Computed values

formula  space group  system  functional  result
tetragonal BaIn$_{2}$AgZn  #107  -  optPBE-vdW  lowest optical-branch frequency at the BZ center (negative for an imaginary mode) 63.34 1/cm
orthorhombic Zr$_{2}$Ag$_{2}$Ga$_{3}$Sn  #69  -  r2SCAN meta-GGA  DOS within ~0.2 eV of E$_{F}$ 0.353 states/eV per atom
monoclinic In$_{2}$AlAsSe$_{3}$  #8  T/K = 300  r2SCAN+rVV10  median MFP of heat-carrying phonons 45 nm; median speed of heat-carrying phonons 1.7 km/s; median lifetime of the phonons responsible for heat conduction 28 ps
tetragonal LaTiPO  #129  -  r2SCAN meta-GGA  plasma frequency 2.90 eV; r.m.s. Fermi speed 3.59 ×10⁵ m/s; λ × ρ$_{0}$ 21.4 ×10⁻¹⁶ Ω m²; ω$_{p}$,min 0.48 eV; maximum Drude plasma frequency 3.54 eV; figure of merit ρλ along the optimal transport axis 14.4 ×10⁻¹⁶ Ω m²